First-principles data

SrCuNiF6 [#5]; DFT (PBEsol); unit cell volume (18 atoms) 249.2 Å³
Ti2SnO5 [#63]; hybrid DFT (HSE06); unit cell volume 596.8 Å³; number of atoms in the cell 32; volume per atom 18.65 Å³
FeScGeSe5 [P-1]; r2SCAN+rVV10; unit cell volume 1548 Å³; number of formula units Z 8
CaZnGa3 [#107]; DFT (r2SCAN); unit cell volume 191.0 Å³; number of atoms in the cell 10